[r2SCAN, from the optical spectrum] Ca2Al7Si (P4mm): plasma frequency ω_p of the free electrons = 4.76 eV
[hybrid DFT (HSE06)] InSb2S4I (C2/m): calculated bandgap = 2.10 eV
[PBE0@PBE] ordered Ga0.5Al0.5N (P-4m2): calculated bandgap = 4.74 eV
[r2SCAN+rVV10] Si4As2O11 (Cm): magnetization M = 0.00 μB/atom
[Boltzmann equation in PET-MAD, on a structure that the potential relaxed and DFT didn't] ZnICl (Pna21), temperature: 300: coherence (tunnelling) conductivity normalised to total κ_L at 300 K (BTE, MLIP force constants) = 10 %, τ_4ph⁻¹/τ_tot⁻¹ for heat-carrying phonons at T = 300 K (machine-learned potential, Boltzmann equation) = 20 %, MFP below which phonons contribute 50% of κ_lat at 300 K (ML potential, BTE) = 13.9 nm
[LDA+SOC] hexagonal close-packed Re, biaxially strained by -3% in the (10-10) plane: calculated bandgap = 0.00 eV [experimental value: unstrained Re (P63/mmc): band gap = 0 eV (a metal, no gap)]
[r2SCAN+rVV10] Cs4Au3NH2 (Amm2): E_f = -0.35 eV per atom
[PET-OMat-S (machine-learned potential)] B3P2Sb (Imm2): average volume per atom = 13.6 Å3/atom